{"formula": "AlHf4B2Te", "sg": "P-6m2", "xc": "DFT-PBEsol", "volume of the conventional unit cell [Å³]": 142.7, "number of atoms in the cell": 8}
{"formula": "Be2ZnS3", "sg": "Cmc2_1", "xc": "DFT-HSE06", "volume of the unit cell [Å³]": 383.5, "number of formula units Z": 4}
{"formula": "AlPt7", "sg": "Fm-3m", "xc": "DFT-r2SCAN", "unit cell volume [Å³]": 481.9, "number of atoms in the cell": 32}
{"formula": "SnNiSeS2", "sg": "C2/m", "xc": "rVV10", "volume of the conventional unit cell [Å³]": 477.9, "number of formula units Z": 4, "volume per atom [Å³]": 23.90}
{"formula": "Fr2AsOCl4F", "sg": "I4mm", "xc": "r2SCAN+SOC", "unit cell volume (Z = 2) [Å³]": 531.6, "volume per atom [Å³]": 29.54}
{"formula": "Au6Cu5Pd", "sg": "P4/mmm", "xc": "DFT-r2SCAN", "cell volume V [Å³]": 177.8, "number of formula units Z": 1, "volume per atom [Å³]": 14.82}
{"formula": "ZrWSe4", "sg": "P2/m", "xc": "rVV10", "cell volume V (6 atoms) [Å³]": 139.4, "volume per atom [Å³]": 23.23}
{"formula": "Hf3Nb2C3N2", "sg": "I4/mmm", "xc": "DFT-r2SCAN", "cell volume V [Å³]": 233.5, "number of atoms in the cell": 20}
{"formula": "RuSrB", "sg": "P4/nmm", "xc": "r2SCAN+rVV10", "conventional cell volume [Å³]": 141.2, "number of atoms in the cell": 6, "volume per atom [Å³]": 23.54}
{"formula": "Zn3PI3", "sg": "Pm", "xc": "DFT-r2SCAN", "unit cell volume (Z = 1) [Å³]": 210.3}
{"formula": "CO2", "sg": "Pna2_1", "xc": "DFT-r2SCAN", "conventional cell volume [Å³]": 90.14, "number of atoms in the cell": 12, "volume per atom [Å³]": 7.511}
{"formula": "AlGa3As4", "sg": "Cm", "xc": "DFT (LDA)", "unit cell volume (16 atoms) [Å³]": 355.7}
{"formula": "Ru3Sb", "sg": "Pm-3m", "xc": "DFT-PBEsol", "conventional cell volume (Z = 1) [Å³]": 59.43}
{"formula": "RuNiGaAl", "sg": "P4mm", "xc": "DFT-PBEsol", "cell volume V (Z = 1) [Å³]": 50.42}
{"formula": "ZnHf3O", "sg": "Cmcm", "xc": "DFT-PBEsol", "cell volume V (20 atoms) [Å³]": 317.6, "volume per atom [Å³]": 15.88}
{"formula": "VHf3C4", "sg": "Pm-3m", "xc": "DFT (LDA)", "volume of the conventional unit cell (8 atoms) [Å³]": 89.93}
{"formula": "Rh2Si", "sg": "Pnma", "xc": "MACE-MPA-0 (a learned potential that was trained on PBE), at its own relaxed structure and not DFT's", "unit-cell volume (12 atoms) [Å³]": 160.6}
{"formula": "Ba2HfTe4", "sg": "Cmmm", "xc": "r2SCAN+rVV10", "conventional cell volume [Å³]": 612.1, "number of formula units Z": 2}
{"formula": "AuInK6S4", "sg": "R-3", "xc": "DFT-PBE", "unit cell volume (hexagonal axes) [Å³]": 1262, "number of atoms in the cell": 36}
{"formula": "In2AsP", "sg": "Imm2", "xc": "DFT-r2SCAN", "cell volume [Å³]": 701.2, "number of atoms in the cell": 32}
{"formula": "MoLa2O6", "sg": "I-42m", "xc": "DFT-PBE", "conventional cell volume (18 atoms) [Å³]": 302.3, "volume per atom [Å³]": 16.79}
{"formula": "MnCaSe2", "sg": "R-3m", "xc": "DFT-r2SCAN", "remark": "not the ground state", "volume of the unit cell (hexagonal axes) [Å³]": 276.4, "number of atoms in the cell": 12}
{"formula": "IrLi3O4", "sg": "P2/c", "xc": "DFT-PBE", "unit-cell volume [Å³]": 149.6, "number of formula units Z": 2}
{"formula": "Nb8PtS20", "sg": "C2/m", "xc": "r2SCAN+rVV10", "unit-cell volume (Z = 2) [Å³]": 1151}
{"formula": "Ca2MgTe3", "sg": "P-3m1", "xc": "DFT-PBEsol", "cell volume V (6 atoms) [Å³]": 175.8, "volume per atom [Å³]": 29.30}
{"formula": "Au2Nb", "sg": "I4/mmm", "xc": "r2SCAN+SOC", "unit-cell volume [Å³]": 104.0, "number of formula units Z": 2}
{"formula": "HgZnSSe", "sg": "R3m", "xc": "DFT-PBE", "cell volume V (hexagonal axes) [Å³]": 301.2, "number of formula units Z": 3, "volume per atom [Å³]": 25.10}
{"formula": "SnZrMg2", "sg": "P4/mmm", "xc": "DFT-r2SCAN", "unit cell volume [Å³]": 84.92, "number of atoms in the cell": 4}
{"formula": "RbO", "sg": "P-62m", "xc": "MACE-MPA-0 (machine-learned potential)", "volume of the conventional unit cell (12 atoms) [Å³]": 271.2}
{"formula": "3C-GeC", "xc": "DFT-PBEsol", "volume of the unit cell [Å³]": 95.14, "number of atoms in the cell": 8, "volume per atom [Å³]": 11.89}
{"formula": "TaTiGe4", "sg": "F222", "xc": "DFT-PBE", "volume of the unit cell (24 atoms) [Å³]": 390.5, "volume per atom [Å³]": 16.27}
{"formula": "Rh8RuOs", "sg": "P2/m", "xc": "DFT-PBEsol", "volume of the conventional unit cell (Z = 1) [Å³]": 135.3, "volume per atom [Å³]": 13.53}